Task: estimate the TM result for InAl2PAs2 in P3m1.
Answer: unit cell volume 140.6 Å³ and number of formula units Z 1

Q: What does DFT (r2SCAN) give for NaZn2InSe4 in I-42m?
A: The cell volume (Z = 2) is 419.7 Å³.

Q: What does DFT-PBEsol give for NbV2Ru6Zn3 in Immm?
A: The conventional cell volume (Z = 2) is 323.4 Å³.

Task: estimate the optB88-vdW result for PbSn3Te4 in Cmmm.
Answer: cell volume 537.3 Å³, number of atoms in the cell 16 and volume per atom 33.58 Å³

Task: estimate the DFT (r2SCAN) result for BaCu2Ge2O7 in No. 62.
Answer: unit-cell volume (48 atoms) 666.7 Å³

Q: What does r2SCAN+rVV10 give for HfTiPtS6 in No. 8?
A: The unit cell volume is 366.8 Å³ and the number of formula units Z is 2.

Task: estimate the mBEEF result for ZrTiSi in No. 139.
Answer: unit cell volume (12 atoms) 208.3 Å³

Q: What does r2SCAN+U give for Sr2MnFeO5 in Ima2?
A: The unit cell volume (36 atoms) is 482.8 Å³.

Q: What does DFT (r2SCAN) give for Li4PdHfO6 in No. 5?
A: The volume of the unit cell (24 atoms) is 228.2 Å³.

Q: What does DFT (r2SCAN) give for ZnGeF6 in No. 148?
A: The volume of the unit cell (hexagonal axes, Z = 3) is 283.0 Å³.

Task: estimate the DFT (r2SCAN) result for TaV4P5 in No. 187.
Answer: cell volume (10 atoms) 138.3 Å³

Q: What does DFT-PBEsol give for NiIn2 in No. 70?
A: The volume of the conventional unit cell (48 atoms) is 861.0 Å³ and the volume per atom is 17.94 Å³.